crystal; space group; system; method; remark; result
beta-gallium(III) oxide; -; Sn_Ga–Zr_Ga; hybrid DFT (HSE06); at or just beyond a band edge in HSE06; "transition level above valence band (+2/0) 4.28 eV; transition level below conduction band (+2/0) -0.10 eV"
α-quartz silicon dioxide; P3_221; Al_Si–K_i; PBE0; "the host may rearrange around Al_Si–K_i(-2); some electrons of Al_Si–K_i(-2) may be the host's own"; transition level above valence band (0/-2) 7.61 eV
Sr2P2S6; P2_1/c; point defect As_S, site 4e at 0.28 0.69 0.96; hybrid DFT (HSE06); further charges may be stable; "transition level above valence band (+3/+1) 0.41 eV; transition level below conduction band (+3/+1) 3.86 eV; transition level above valence band (+1/0) 1.48 eV; transition level below conduction band (+1/0) 2.80 eV; transition level above valence band (0/-1) 1.90 eV; transition level below conduction band (0/-1) 2.38 eV"
rutile zinc difluoride; -; point defect V_F; DD-RSH-CAM; -; "transition level above valence band (+1/-1) 8.14 eV; transition level below conduction band (+1/-1) 2.13 eV"